Pu2LiNaS4 (Cmcm) was studied in r2SCAN, where its ΔE to next VB (same spin) equals 0.00 eV.

Cu4Cs4Te3Se (Cm) was studied in r2SCAN, where its min. Se–1NN distance equals 2.270 angstrom and its distance from selenium to the furthest atom in its first coordination sphere equals 2.270 angstrom.

The (101) surface of YbAu2Si2 (I4/mmm) (ending in Yb over Au) was studied in r2SCAN, where its workfunction equals 2.64 eV.

Within the Boltzmann equation for a metal (on r2SCAN's electron-phonon coupling, with PBEsol's spin-orbit correction), TiTa2C3 (Immm) is found to have a r2SCAN electron mean free path at room temperature, including any spin-orbit correction of 5.4 nm, a r2SCAN electron-phonon resistivity at room temperature, SOC-corrected where applicable of 16.96 μΩ cm, a r2SCAN resistivity of a square wire of width 8 nm at room temperature, including any spin-orbit correction of 20.7 μΩ cm, a Drude momentum relaxation time of electrons at room temperature in r2SCAN, with any spin-orbit coupling correction included of 6.4 fs, a r2SCAN electrical resistivity anisotropy ratio (max/min, including any SOC correction) of 1.19 and a lowest principal value of ρe-ph at room temperature from r2SCAN with any correction for spin-orbit interaction of 15.69 μΩ cm.

Within r2SCAN, Hf4Fe4Si7 (I4/mmm) is found to have a computed electronic band gap of 0.00 eV.

wurtzite boron phosphide (under uniaxial strain of -3.6% in the [0001] direction) was studied in SOGGA11, where its E(ε) − E(0) equals 23.36 meV atom⁻¹ and its uniaxial normal stress (compression negative) equals -18.50 GPa.

Within HSE06, P4O7Se (P-1) is found to have a computed direct gap Eg^dir of 4.68 eV and a computed Eg (with SOC) of 4.54 eV.

La6SbS4 (Cmcm) was studied in r2SCAN+rVV10, where its Bader partial charge averaged over La sites equals 1.37 e, its Bader partial charge averaged over Sb sites equals -1.88 e and its Bader partial charge averaged over S sites equals -1.59 e.

Within HSE06, Mg5BaSb4 (P-3m1) is found to have a computed electronic band gap of 0.82 eV.

Bi2SO10Te2 (C2/c) was studied in r2SCAN shifted to the HSE06 gap, where its absorption threshold for vertical transitions at α = 1 μm⁻¹ equals 5.05 eV, its computed onset–gap separation (E_onset − E_gap) equals 0.11 eV, its absorption threshold for vertical transitions at α = 10 μm⁻¹ equals 5.18 eV, its direct-transition absorption coefficient α(589 nm) equals 0.00 per μm and its η_max of an ideal 0.5 μm thick solar cell (direct transitions only) equals 0.0 %.

Within r2SCAN+U, Ba3CoNb2O9 (P-3m1) is found to have an average second-order on-site IFC of Ba atoms of 109 N/m, an average second-order on-site IFC of Co atoms of 144 N/m, an average second-order on-site IFC of Nb atoms of 461 N/m and an average second-order on-site IFC of O atoms of 171 N/m.

Pt8PdCo2 (C2/m) was studied in r2SCAN, where its bulk modulus equals 218 GPa.